DFT results

[r2SCAN+SOC] GaP₃O₉ (gallium metaphosphate) in P2₁/c: hole-band spin splitting = 0.00 meV, k-linear spin-splitting coefficient of the valence band = 0.00 eV Å, conduction-band spin splitting = 0.00 meV, conduction-band spin-splitting coefficient α = 0.00 eV Å
[r2SCAN+SOC] C23H28N2O5 in C2: hole-band spin splitting = 0.00 meV, conduction-band spin splitting = 0.00 meV
[r2SCAN+SOC] AsS2 in C2/m: hole-band spin splitting = 0.00 meV, k-linear spin-splitting coefficient of the valence band = 0.00 eV Å, conduction-band spin splitting = 0.00 meV, conduction-band spin-splitting coefficient α = 0.00 eV Å
[r2SCAN+SOC] Cs₂MnGaH₆ in P3̄m1: hole-band spin splitting = 0.00 meV, k-linear spin-splitting coefficient of the valence band = 0.00 eV Å, conduction-band spin splitting = 0.00 meV, conduction-band spin-splitting coefficient α = 0.00 eV Å